Ba6Pd2P (Pnnm) by DFT (r2SCAN) -> mean Bader basin volume V_Bader of Ba 45.5 Å^3, mean Bader basin volume V_Bader of Pd 49.7 Å^3, mean Bader basin volume V_Bader of P 44.7 Å^3
Mg₆RuO₈ (Fm-3m, cubic) by DFT (r2SCAN) -> mean Bader basin volume V_Bader of Mg 4.6 Å^3, mean Bader basin volume V_Bader of Ru 10.3 Å^3, mean Bader basin volume V_Bader of O 14.1 Å^3